With PET-OMat-S (machine-learned potential), we obtain for NaAgCl2 (P-3m1) a volume of the unit cell of 270.5 Å³, a number of formula units Z of 3 and a volume per atom of 22.54 Å³.

With r2SCAN, we obtain for rhombohedral Zn2InBO3Cl2 (R32) a volume of the conventional unit cell (hexagonal axes) of 567.5 Å³, a number of atoms in the cell of 27 and a volume per atom of 21.02 Å³.

Calculations on orthorhombic Be5O4Te (C2221) with r2SCAN yield a volume of the unit cell of 428.4 Å³, a number of atoms in the cell of 40 and a volume per atom of 10.71 Å³.

With PBEsol, we obtain for monoclinic thallium indium carbide Tl5In3C6 (Pm) a volume of the unit cell of 253.1 Å³ and a number of atoms in the cell of 14.

Calculations on rhombohedral mercury tantalum sulfide HgTa2S4 (R-3m) with r2SCAN yield a volume of the unit cell (hexagonal axes, 21 atoms) of 458.6 Å³ and a volume per atom of 21.84 Å³.

With PBEsol, we obtain for MnP-type PtGe a conventional cell volume (Z = 4) of 129.4 Å³.

With PBEsol, we obtain for orthorhombic PtZn2Cu intermetallic (Cmmm) a volume of the conventional unit cell (Z = 2) of 106.4 Å³.

Calculations on triclinic lithium lead protactinium chloride Li2PbPaCl8 (P-1) with r2SCAN+rVV10 yield a unit-cell volume of 328.9 Å³, a number of atoms in the cell of 12 and a volume per atom of 27.41 Å³.

Calculations on rhombohedral manganese cadmium selenide MnCdSe2 (R-3m) with PBEsol yield a cell volume V (hexagonal axes, Z = 3) of 247.7 Å³.

Calculations on trigonal Li2B3N3Se (P321) with r2SCAN yield a unit cell volume (Z = 1) of 121.1 Å³.

With SevenNet-l3i5 (machine-learned potential), we obtain for orthorhombic SnHfSi4Ge6 (C222) a cell volume V of 571.3 Å³ and a number of formula units Z of 2.

Calculations on rhombohedral Sb5As3 (R3m) with PET-OMAD-S (machine-learned potential) yield a unit cell volume (hexagonal axes, Z = 3) of 633.9 Å³.